DFT results

formula & space group & theory & result \\
\hline
Cu3SeS & Ama2 & DFT (r2SCAN) & energy above hull 86 meV/atom; cohesive energy 3.58 eV/atom; states at Fermi level 0.50 per eV per atom; unenhanced Sommerfeld coefficient 5.95 mJ/(mol K²); density 4.88 g/cm³ \\
Zn6Ni6La & Immm & DFT (r2SCAN) & energy above hull 54 meV/atom; cohesive energy 3.38 eV/atom; states at Fermi level 0.48 per eV per atom; unenhanced Sommerfeld coefficient 14.7 mJ/(mol K²); density 8.32 g/cm³ \\
FeOTe & Pmma & r2SCAN+rVV10 & energy above hull 216 meV/atom; cohesive energy 4.21 eV/atom; states at Fermi level 0.56 per eV per atom; unenhanced Sommerfeld coefficient 3.96 mJ/(mol K²); density 6.60 g/cm³; formation energy with spin-orbit coupling -0.784 eV/atom \\
Au5GeBi2 & Cm & DFT (r2SCAN) & energy above hull 64 meV/atom; cohesive energy 3.14 eV/atom; states at Fermi level 0.31 per eV per atom; unenhanced Sommerfeld coefficient 5.92 mJ/(mol K²); density 14.36 g/cm³; formation energy with spin-orbit coupling 0.088 eV/atom \\
La4PdPtI2 & P2/m & r2SCAN+rVV10 & energy above hull 1 meV/atom; cohesive energy 5.00 eV/atom; states at Fermi level 0.88 per eV per atom; unenhanced Sommerfeld coefficient 16.56 mJ/(mol K²); density 7.07 g/cm³; formation energy with spin-orbit coupling -1.189 eV/atom \\
Au3CuPd2 & Cmmm & DFT (r2SCAN) & energy above hull 20 meV/atom; cohesive energy 3.83 eV/atom; states at Fermi level 0.37 per eV per atom; unenhanced Sommerfeld coefficient 5.22 mJ/(mol K²); density 15.34 g/cm³; formation energy with spin-orbit coupling -0.113 eV/atom \\
NbCaSr2O6 & C2/m & DFT (r2SCAN) & energy above hull 109 meV/atom; cohesive energy 5.87 eV/atom; states at Fermi level 0.60 per eV per atom; unenhanced Sommerfeld coefficient 14.2 mJ/(mol K²); density 4.66 g/cm³ \\
Rb2Cu3PaCl12 & C2/m & r2SCAN+U+rVV10 & energy above hull 59 meV/atom; states at Fermi level 0.07 per eV per atom; unenhanced Sommerfeld coefficient 3.1 mJ/(mol K²); density 3.28 g/cm³; formation energy with spin-orbit coupling -1.511 eV/atom \\